HSE06 gives Pb2CdSnTe4 (space group P4mm) a conventional cell volume of 259.6 Å³ and a number of formula units Z of 1.
mBEEF gives Ba3MgO (space group Pm-3m) a unit cell volume (5 atoms) of 177.6 Å³ and a volume per atom of 35.51 Å³.
PET-OMAD-S (machine-learned potential) gives WRu (space group P4/nmm) a unit-cell volume (Z = 4) of 117.0 Å³.
PET-OMat-S (machine-learned potential) predicts that scheelite lutetium orthovanadate has a cell volume V (24 atoms) of 277.6 Å³ and a volume per atom of 11.57 Å³.
HSE06 predicts that CoPdNi2N (space group P4/mmm) has a volume of the unit cell (Z = 1) of 56.46 Å³.
r2SCAN gives ZrSnTe4 (space group P2/m) a unit cell volume (Z = 1) of 204.9 Å³.
HSE12s gives CdPbF6 (space group R-3) (remark: doubtful: it relaxed to a cell whose proportions differ from the given one's by over 8%) a conventional cell volume (hexagonal axes) of 441.8 Å³ and a number of formula units Z of 3.
r2SCAN gives V12MoSn3 (space group Pmmm) a unit-cell volume of 237.3 Å³, a number of atoms in the cell of 16 and a volume per atom of 14.83 Å³.
r2SCAN+U+rVV10 predicts that RbWCl6 (space group C2/c) has a cell volume of 841.9 Å³ and a number of atoms in the cell of 32.
r2SCAN+rVV10 gives SrY2S4 (space group Cmcm) a unit cell volume (Z = 4) of 686.3 Å³ and a volume per atom of 24.51 Å³.
PBEsol predicts that ScPtCdAl (space group F-43m) has a cell volume of 277.1 Å³ and a number of formula units Z of 4.
r2SCAN+rVV10 gives AgInTeSe (space group I212121) a cell volume (16 atoms) of 486.6 Å³.
PBEsol gives CdZn3Hg2S5Se (space group Cm) a unit cell volume (Z = 2) of 538.9 Å³.
r2SCAN predicts that NaCeS2 (space group R-3m) has a volume of the unit cell (hexagonal axes) of 298.8 Å³ and a number of formula units Z of 3.
SevenNet-0 (machine-learned potential) predicts that magnesium metasilicate (MgSiO3) (space group Imm2) has a unit cell volume of 175.5 Å³, a number of atoms in the cell of 20 and a volume per atom of 8.776 Å³.
rev-vdW-DF2 gives TlGaSSe (space group P3m1) a unit-cell volume of 104.0 Å³, a number of atoms in the cell of 4 and a volume per atom of 25.99 Å³.
OFR2 gives Hf2RhAl3 (space group R-3m) a volume of the unit cell (hexagonal axes) of 295.1 Å³ and a number of formula units Z of 3.
r2SCAN+U+rVV10 gives BiCoMn2O6 (space group Pca21) a cell volume of 437.2 Å³ and a number of atoms in the cell of 40.
r2SCANh predicts that Mg2CdZnSi3As6S (space group P1) has a unit cell volume (14 atoms) of 320.5 Å³ and a volume per atom of 22.89 Å³.
MACE-MPA-0 (machine-learned potential) gives Fe9Al2Ge (space group P-3m1) a cell volume V of 143.3 Å³, a number of formula units Z of 1 and a volume per atom of 11.94 Å³.
optB86b-vdW gives NdTeSe2 (space group Cmcm) a unit cell volume of 426.7 Å³, a number of formula units Z of 4 and a volume per atom of 26.67 Å³.
r2SCAN gives Ni5Rh3 (space group Cmmm) a unit-cell volume (16 atoms) of 192.0 Å³.
PET-MAD-S 1.6+D3(BJ) (machine-learned potential) gives chloromagnesite (magnesium chloride) a volume of the unit cell (hexagonal axes, 9 atoms) of 199.3 Å³.
r2SCAN gives alpha-tungsten monoboride a unit cell volume of 165.9 Å³, a number of atoms in the cell of 16 and a volume per atom of 10.37 Å³.
PBEsol gives FePt (space group R-3m) a volume of the unit cell (hexagonal axes) of 81.07 Å³, a number of atoms in the cell of 6 and a volume per atom of 13.51 Å³.
r2SCAN+rVV10 gives Ta3MoS8 (space group Ama2) a unit cell volume (96 atoms) of 1867 Å³.
r2SCAN predicts that yttrium oxysulfate (Y2O2(SO4)) (space group C2/c) has a unit cell volume of 423.7 Å³, a number of atoms in the cell of 36 and a volume per atom of 11.77 Å³.
r2SCAN+D3(BJ) gives antimony(III) oxyfluoride (SbOF) (space group Pna21) a volume of the conventional unit cell of 202.3 Å³ and a number of formula units Z of 4.
Hartree-Fock predicts that Zn6MgS6Se (space group R3m) has a volume of the unit cell (hexagonal axes) of 946.3 Å³, a number of atoms in the cell of 42 and a volume per atom of 22.53 Å³.
MACE-MPA-0 (machine-learned potential) predicts that Pb6SeSTe4 (space group Cmmm) has a unit-cell volume (Z = 2) of 799.1 Å³.
HSE06 predicts that A15 W3Si has a unit cell volume (8 atoms) of 117.9 Å³.
rVV10 gives FeTaNbS6 (space group P1) a unit cell volume (Z = 1) of 169.1 Å³.